When Pb4PtRh in I422, no. 97 is calculated with LDA, the unit-cell volume (12 atoms) is 262.3 Å³.